When I-42d CuGaS2(110) on R-3m RbDyO2(10-14) is calculated with r²SCAN+rVV10, the ideal work of separation (W_sep) is 0.754 J/m2, the shortest interatomic distance across the interface is 1.82 Å and the interface dipole barrier is 2.18 eV.
We ran r²SCAN+rVV10 on Pnma MoO3(100) on R-3m Bi2Te3(0001) and found that its ideal work of separation (W_sep) is 0.263 J/m2, its shortest interatomic distance across the interface is 3.28 Å and its interface dipole barrier is 1.63 eV.
We ran r²SCAN+rVV10 on Ni (001) on a C (111) (diamond structure) substrate (remark: this method failed its lab check) and found that its separation work is 2.48 J/m2, its min(W_sep, 2γ_metal) is 2.48 J/m2 and its Young's contact angle is 99 °. As measured, Ni on C (graphite) has a work of adhesion of 2.985 J/m² (1773 K, liquid metal, contact angle).
When cubic BeSe (100) grown on scheelite CaWO4 (001) is calculated with r²SCAN+rVV10, the ideal work of separation (W_sep) is 1.35 J/m2, the shortest interatomic distance across the interface is 1.64 Å and the interface dipole barrier is 1.23 eV.
We ran r²SCAN+rVV10 on hexagonal Ti2AlC (0001) grown on fcc Cu (110), coincidence cell 4 and found that its ideal work of separation (W_sep) is 4.04 J/m2, its shortest interatomic distance across the interface is 2.49 Å and its work function of Ti2AlC minus that of Cu is 0.226 eV.
When fcc Pt (100) grown on tetragonal Sr2ZnN2 (001) is calculated with r²SCAN+rVV10 (remark: this method failed a lab check: work of separation), the ideal work of separation (W_sep) is 1.85 J/m2.
We ran r²SCAN+rVV10 on chalcopyrite MgGeAs2 (001) grown on chalcopyrite CuAlTe2 (001), coincidence cell 2 and found that its ideal work of adhesion is 1.97 J/m2 and its shortest interatomic distance across the interface is 2.36 Å.
When η′-Cu6Sn5 (110) grown on hexagonal Cr2AlC (0001) is calculated with r²SCAN+rVV10, the ideal work of separation (W_sep) is 3.34 J/m2, the shortest interatomic distance across the interface is 2.48 Å and the work function of Cu6Sn5 minus that of Cr2AlC is -0.30 eV.
When cubic BeSe (110) grown on cubic AlAs (110) is calculated with r²SCAN+rVV10, the ideal work of separation (W_sep) is 0.18 J/m2, the shortest interatomic distance across the interface is 2.25 Å and the interface dipole barrier is -0.16 eV.
We ran r²SCAN+rVV10 on cubic KZnF3 (100) grown on tetragonal PbClF (001) and found that its ideal work of separation (W_sep) is 0.62 J/m2, its shortest interatomic distance across the interface is 2.48 Å and its interface dipole barrier is 0.82 eV.
When orthorhombic AlGaN2 (100) [wurtzite (11-20)] grown on orthorhombic InGaN2 (010) [wurtzite (10-10)] is calculated with r²SCAN+rVV10, the ideal work of separation (W_sep) is 2.05 J/m2, the shortest interatomic distance across the interface is 1.55 Å and the interface dipole barrier is -0.271 eV.
When P-4m2 AlInP2(112) [zincblende (110)] on Ia-3 La2O3(110) is calculated with r²SCAN+rVV10, the ideal work of separation (W_sep) is 1.65 J/m2, the shortest interatomic distance across the interface is 1.77 Å and the interface dipole barrier is 3.00 eV.